Simulation summary

1. CrNbCN (space group R3m): PBE (remark: another spin order may be lower) net magnetic moment 1.94 μB/formula unit
2. CsPu$_{2}$F$_{8}$ (cesium plutonium fluoride) (space group C2/m): r²SCAN net magnetic moment 0.00 μB/formula unit
3. Bi2Ge2Se5 (space group P-3m1): r²SCAN+D4 net magnetic moment 0.00 μB/formula unit
4. YFeCoSi$_{2}$ (yttrium iron cobalt silicide) (space group P4/nmm): r²SCAN (remark: the magnetic order is undecided) net magnetic moment 0.00 μB/formula unit